{"compound": "MgZn3Te4", "space_group": "I-42m", "system": "(001) surface", "method": "r²SCAN", "surface energy γ [J m⁻²]": 0.41}